Calculations on the Nb2O5(100)/CaPdF6(01-12) heterojunction with r2SCAN+rVV10 with HSE06 band edges yield a hole barrier from Nb2O5 into CaPdF6 of 1.63 eV and an electron barrier from CaPdF6 into Nb2O5 of 1.30 eV.